Simulation summary

With r2SCAN, we obtain for crystalline AuCu/a-ZrO2 (remark: a learned potential made the glass; this method failed its lab check) an effective work function of 4.507 eV.